rhombohedral PdAg₅ [R32] by PBEsol → conventional cell volume (hexagonal axes, Z = 3) 292.6 Å³
cubic RhMgLiSi [F4̄3m] by r2SCAN → unit cell volume (16 atoms) 217.1 Å³
tetragonal Ti₂PbSrO₆ [I4̄2m] by PBE → cell volume V 246.9 Å³, number of atoms in the cell 20
trigonal Zr₂HfCN₂ [P3̄m1] by MACE-MPA-0 (machine-learned potential) → cell volume (Z = 1) 73.74 Å³
wurtzite gallium nitride by PBEsol → cell volume (4 atoms) 45.48 Å³, volume per atom 11.37 Å³
trigonal MgB₂C₂ [P3̄m1] by PBE → cell volume 37.35 Å³, number of formula units Z 1
CuPt-type Ga₂AsSb by r2SCAN → volume of the unit cell (hexagonal axes) 309.5 Å³, number of formula units Z 3, volume per atom 25.79 Å³
orthorhombic Pt₃KO₆ [Cmmm] by r2SCAN → cell volume (Z = 2) 243.2 Å³